Calculations on LuPS4 [P21/c, no. 14] with r2SCAN+rVV10 yield a net magnetic moment of 0.00 μB per formula unit.
With HSE06, we obtain for CoPdNi2N [P4/mmm, no. 123] a net moment per formula unit of 3.95 μB.
Calculations on MgTiTe2 [P-3m1, no. 164] with PBEsol yield a net magnetic moment per formula unit of 0.00 μB.
Calculations on Fe2C [Pnnm, no. 58] with OFR2 yield a total magnetic moment of 3.41 μB per formula unit.
With r2SCAN, we obtain for MnPt6In [Fm-3m, no. 225] a magnetic moment of 0.00 μB/formula unit.
With optB88-vdW, we obtain for α-MnAs [P63/mmc] a magnetic moment per formula unit of 2.70 μB.
With HSE06, we obtain for La2CoRh3Pt6 [C2/m, no. 12] (remark: not the ground state) a net magnetic moment per formula unit of 2.58 μB.
Calculations on FeAl2Cd4 [C2/m, no. 12] with WC (remark: another spin order may be lower) yield a magnetic moment of 1.33 μB/formula unit.